First-principles data

Within rVV10, C4H8N2O2S (P-1) is found to have a unit cell volume (34 atoms) of 315.8 Å³ and a volume per atom of 9.290 Å³.
Within GGA-PBE, Pb3C2Ge (#119) is found to have a unit cell volume (Z = 2) of 284.9 Å³.
Within AM05, AlPTe2Se2 (#1) is found to have a unit cell volume of 178.8 Å³ and a number of atoms in the cell of 6.
In2B2PSb3 (#160) was studied in PET-OMAD-S (machine-learned potential), where its unit cell volume (hexagonal axes) equals 1063 Å³ and its number of formula units Z equals 6.
Within r²SCAN, HfZrTi2Ge2Si6 (#5) is found to have a unit cell volume of 375.1 Å³ and a number of atoms in the cell of 24.
Within r²SCAN, MgMn3N (#221) is found to have a unit cell volume of 64.95 Å³ and a number of formula units Z of 1.
Within optB88-vdW, LaSeCl (#62) is found to have a unit cell volume (12 atoms) of 306.2 Å³.
Within PET-OMat-S (machine-learned potential), Mo4Ru2NiAl9 (#99) is found to have a unit cell volume (Z = 1) of 236.0 Å³.
Within MACE-MPA-0 (machine-learned potential), BiAlO3 (#8) is found to have a unit cell volume of 125.2 Å³ and a number of formula units Z of 2.
CoW (#221) was studied in r²SCAN (remark: not the ground state), where its unit cell volume (2 atoms) equals 26.98 Å³.
MgB2C2 (#64) was studied in r²SCAN, where its unit cell volume equals 760.8 Å³ and its number of atoms in the cell equals 80.
Mg3Be7H20 (#7) was studied in r2SCANh, where its unit cell volume (Z = 2) equals 511.2 Å³.
Ca2SbBr (#166) was studied in PET-OMAD-S (machine-learned potential), where its unit cell volume (hexagonal axes) equals 367.0 Å³ and its number of atoms in the cell equals 12.
Within r²SCAN, SrZrO3 (#148) is found to have a unit cell volume (hexagonal axes) of 451.2 Å³, a number of atoms in the cell of 30 and a volume per atom of 15.04 Å³.
Cd2SSe (#156) was studied in PBE+D4, where its unit cell volume equals 107.8 Å³ and its number of atoms in the cell equals 4.
Within PET-MAD-S 1.6 (machine-learned potential), CsHgTlCl6 (#149) is found to have a unit cell volume of 319.2 Å³ and a number of formula units Z of 1.